IrZr(001) surface (Cmcm, #63), 8.6 Å film | GGA-PBEsol | E_surf 2.22 J/m2
SnAu3Ag(110) surface (C2/c, #15), 9.1 Å film | GGA-PBEsol | E_surf 0.80 J/m2
La3SrKTe10(118) surface (I4mm, #107) | r²SCAN+rVV10 | E_surf 0.50 J/m2
Ru3CoLu2(10-11) surface (R-3m, #166) | r2SCAN meta-GGA | E_surf 2.19 J/m2
Sr2Ag2BiAs (Pmmn), (120) surface | r²SCAN+rVV10 | E_surf 0.79 J/m2
Sn2Ni3Sb2(010) surface (Cm, #8), 6.0 Å film | HSE06 hybrid DFT (remark: doubtful: it includes the strain energy of another functional's geometry) | E_surf 1.00 J/m2
Al7GaO12(01-12) surface (R-3, #148), top layer half a plane of O, then 4 O and 4 Al | r2SCAN meta-GGA | E_surf 2.25 J/m2
GaTaO4 (gallium orthotantalate) (Pnc2, #30), (111) face | r2SCAN meta-GGA | E_surf 1.36 J/m2
HgCuTe2(001) surface (I-42d, #122) | r²SCAN+rVV10 | E_surf 0.47 J/m2
BaVSn2F8 (P-1), (110) surface, 10.4 Å film | r2SCAN meta-GGA | E_surf 0.26 J/m2
Cu2BaTe2(201) surface (Pnma, #62) | r2SCAN meta-GGA | E_surf 0.42 J/m2
CoMn7(321) surface (Im-3m, #229) | r2SCAN meta-GGA | E_surf 1.82 J/m2
LaRhNiSnAs (P4/nmm), (101) surface, 11.9 Å film | SevenNet-0 (machine-learned potential) | E_surf 0.78 J/m2
Mg2Fe2Tc2O9 (P-3c1), (10-14) surface | r2SCAN meta-GGA | E_surf 1.57 J/m2
Hg2Cd3Se5(11-20) surface (R3m, #160), 8.6 Å film | GGA-PBEsol | E_surf 0.27 J/m2
Al2Pt2La(001) surface (I4/mmm, #139) | r2SCAN meta-GGA | E_surf 1.45 J/m2
In2TlI3(11-21) surface (P-3m1, #164) | r²SCAN+rVV10 | E_surf 0.25 J/m2
Sn2Ni3CuSb(010) surface (Cm, #8), 4.0 Å film | HSE06 hybrid DFT (remark: doubtful: it includes the strain energy of another functional's geometry) | E_surf 1.23 J/m2
CaZnSn (P63mc), (10-10) surface, 4.0 Å film | GGA-PBEsol | E_surf 1.00 J/m2
TaS (I41md), (101) surface | r²SCAN+rVV10 | E_surf 1.34 J/m2
AuPt2Hf(110) surface (P4/mmm, #123), 4.9 Å film | HSE06 hybrid DFT (remark: doubtful: it includes the strain energy of another functional's geometry) | E_surf 1.36 J/m2
WCu2S7(001) surface (P2_1, #4) | r²SCAN+D4 | E_surf 0.10 J/m2
RhGa2ScO6(10-10) surface (P-3m1, #164) | r2SCAN meta-GGA | E_surf 1.51 J/m2
Ruddlesden-Popper barium orthoplumbate(100) surface (I4/mmm, #139) | r2SCAN meta-GGA | E_surf 0.79 J/m2